Computed values

1. Ba1 Cu2 Ge2 Sc1 (No. 164), on the lattice of BaYCu2Ge2: HSE12+SOC D(E) averaged from about 0.2 eV below to about 0.2 eV above E$_F$ 0.319 states/eV per atom
2. Al5 Cu1 Ni2 (No. 44): HSE06 D(E) averaged from about 0.2 eV below to about 0.2 eV above E$_F$ 0.307 states/eV per atom
3. Co2 Pd7 (No. 162): LDA D(E) averaged from about 0.2 eV below to about 0.2 eV above E$_F$ 1.184 states/eV per atom, spin polarization near E$_F$ -56.80 %, largest local magnetic moment (spin contribution) 2.079 Bohr magnetons
4. Cd2 Zn1 (No. 12), on the lattice of Au2Zn: optB86b-vdW D(E) averaged from about 0.2 eV below to about 0.2 eV above E$_F$ 0.293 states/eV per atom, ⟨v$_F$⟩ 13.44 10⁵ m/s
5. Au1 Ga1 Mg6 (No. 139): HSEsol D(E) averaged from about 0.2 eV below to about 0.2 eV above E$_F$ 0.305 states/eV per atom
6. Ru1 Ti8 (No. 139), at 12 GPa: PBEsol D(E) averaged from about 0.2 eV below to about 0.2 eV above E$_F$ 1.537 states/eV per atom
7. Ti3FeTe6 (R-3): r2SCAN+rVV10 D(E) averaged from about 0.2 eV below to about 0.2 eV above E$_F$ 0.624 states/eV per atom
8. C1 In1 Zr2 (No. 160): PBEsol D(E) averaged from about 0.2 eV below to about 0.2 eV above E$_F$ 0.297 states/eV per atom, ⟨v$_F$⟩ 5.224 10⁵ m/s, Voigt–Reuss–Hill shear modulus 84.33 GPa, VRH-averaged elastic modulus E 207.1 GPa, C11 261.1 GPa, C12 70.60 GPa
9. Co1 Cu1 Ni1 Ti1, (110)-oriented slab, about 8 Å thick: PBEsol D(E) averaged from about 0.2 eV below to about 0.2 eV above E$_F$ 0.819 states/eV per atom, spin polarization near E$_F$ -25.04 %, largest local magnetic moment (spin contribution) 0.510 Bohr magnetons
10. NbMo3 (Immm): HSE06 D(E) averaged from about 0.2 eV below to about 0.2 eV above E$_F$ 0.363 states/eV per atom, ⟨v$_F$⟩ 8.727 10⁵ m/s, Voigt–Reuss–Hill shear modulus 114.6 GPa, VRH-averaged elastic modulus E 300.0 GPa, ν$_{VRH}$ 0.308, longitudinal sound speed in the polycrystalline material 6.458 km/s
11. S6 V1 W2 (No. 8), on the lattice of TaW2S6: vdW-DF (remark: doubtful: the average over energy may be far from the value at the Fermi level itself, and can even change the other way) D(E) averaged from about 0.2 eV below to about 0.2 eV above E$_F$ 0.339 states/eV per atom
12. Mg1 Pd6 Ta1 (No. 123): HISS D(E) averaged from about 0.2 eV below to about 0.2 eV above E$_F$ 0.171 states/eV per atom, Voigt–Reuss–Hill shear modulus 84.53 GPa, VRH-averaged elastic modulus E 217.4 GPa, C11 263.8 GPa, C12 128.5 GPa, C13 126.2 GPa
13. Al5 Co4 Si1(010) slab (No. 12), 5.9 Å film: r2SCAN D(E) averaged from about 0.2 eV below to about 0.2 eV above E$_F$ 0.683 states/eV per atom
14. CrMnIrNi (Pmmm): PBEsol (remark: not the ground state; doubtful) D(E) averaged from about 0.2 eV below to about 0.2 eV above E$_F$ 1.069 states/eV per atom, ⟨v$_F$⟩ 2.966 10⁵ m/s, Voigt–Reuss–Hill shear modulus 174.9 GPa, VRH-averaged elastic modulus E 441.3 GPa, ν$_{VRH}$ 0.261, longitudinal sound speed in the polycrystalline material 6.472 km/s
15. diindium selenide (No. 164), on the lattice of In2Te: r2SCAN D(E) averaged from about 0.2 eV below to about 0.2 eV above E$_F$ 0.179 states/eV per atom
16. Fe1 Ga5 Ru4(110) slab (No. 123), 8.4 Å film: HSE06 D(E) averaged from about 0.2 eV below to about 0.2 eV above E$_F$ 0.373 states/eV per atom, spin polarization near E$_F$ -12.05 %, largest local magnetic moment (spin contribution) 3.054 Bohr magnetons